First-principles data

Compound & Space group & Case & Theory & Remark & Result \\
\hline
AgInTe₄Zn₂ & I4̄2m & - & r2SCAN+rVV10 & - & smallest principal value of the conduction-band effective mass tensor 0.10 m_e; electron effective mass in the heaviest direction 0.11 m_e; energy separation to the next conduction band at the CBM 1.29 eV; smallest splitting between the lowest and next conduction bands near the conduction band minimum 1.19 eV; absolute CBM offset between spin channels 0.00 eV; m_h* along the lightest direction 0.46 m_e \\
Ag₈SrZn₄ & I4/mmm & - & r2SCAN & - & avg. Bader charge (Sr) 1.41 e; avg. Bader charge (Ag) -0.25 e; avg. Bader charge (Zn) 0.14 e \\
film of hexagonal Ta₄AlC₃ (0001) on hexagonal boron nitride (0001) & - & - & r2SCAN+rVV10 & - & shortest interfacial contact distance 2.24 Å; interface dipole barrier 1.48 eV \\
SrMgCdBr6 & P-31c & - & r2SCAN+rVV10 & - & Br quadrupolar coupling magnitude 119 MHz; highest ν_NQR(Br) 60.5 MHz \\
HgMg₂Se₄Zn & I4̄2m & - & r2SCAN & - & lattice thermal conductivity κ_a at 300 K from r2SCAN BTE calculations 2.64 W/(m·K); b-axis lattice thermal conductivity at 300 K from the Boltzmann transport equation with r2SCAN 2.64 W/(m·K); κ_L along c at 300 K (r2SCAN-BTE) 2.20 W/(m·K); phonon mean free path at 50% cumulative lattice thermal conductivity at 300 K (BTE, r2SCAN) 50.2 nm; κ_L (avg., isotopically pure, 300 K, r2SCAN-BTE) 2.55 W/(m·K); four-phonon scattering fraction for heat-carrying modes at 300 K from the Boltzmann transport equation with r2SCAN 25.0 % \\
GaLa₃Pd₃ & C2/m & - & r2SCAN & - & ΔE_f -0.82 eV/atom \\
CuRuTi₄ & P4/mmm & 99Ru Mössbauer parameters & r2SCAN & - & ruthenium isomer shift referenced to metallic ruthenium 0.08 mm/s; Ru Mössbauer quadrupole coupling constant e²qQ 0.15 mm/s; principal component of the electric field gradient at the ruthenium site 2.00 ×10²¹ V/m²; asymmetry parameter η of the Ru EFG tensor 0.00 \\
CaF₆Sn & Fm3̄m & Sb atom occupying a Sn lattice site (Sb_Sn) & r2SCAN with HSE06 band edges & - & ZPL (h⁺ capture at q = 0) 5.54 eV; Franck-Condon shift d_FC for capture of a hole by a center of charge 0 2.14 eV; mean phonon energy ħω for hole capture at q = 0 70 meV; lower-bound Huang-Rhys factor for capture of a hole by the defect with charge 0 30.7; E_em (radiative h⁺ capture, initial charge 0) 3.40 eV \\
H₃Li₃O₃W & R3 & - & PBEsol & - & calculated density 4.282 g/cm3; avg. NN distance r_NN 1.882 Å; length of lattice vector a 5.151 Å; unit cell dimension c 12.94 Å; average nearest-neighbor distance at the 6-coordinate W site 1.832 Å \\
ClPrTe & P4/nmm & p-type carriers & r2SCAN+SOC & The undoped crystal's own electrons and holes change the coefficient by 10 μV/K or more up to 10¹⁸ per cm³ at 600 K and up to 10¹⁹ at 900 K, and the second set's often at heavier doping and lower temperature too. Those values hang on the gap, and on giving electrons and holes the same relaxation time. r2SCAN usually makes a gap too narrow. In the DFT code and without spin-orbit coupling, HSE06 gives these bands a gap of 1.01 eV & maximum PF/τ at 300 K 4.5 ×10¹⁰ W/(m K² s); maximum PF/τ at 600 K 13 ×10¹⁰ W/(m K² s); maximum PF/τ at 900 K 22 ×10¹⁰ W/(m K² s) \\
AcLaO₄ & Cm & - & r2SCAN & - & atomic volume 16.4 Å3/atom \\
Ni₇PdSi₄ & I4̄2m & - & PBEsol & - & lowest q = 0 optical phonon frequency ν_opt (minus sign if imaginary) 124.3 cm-1 \\